When the CrB-type scandium monosilicide (0 1 0) surface is calculated with RPBE, the RPBE E_ads(N2, molecular) is -0.32 eV.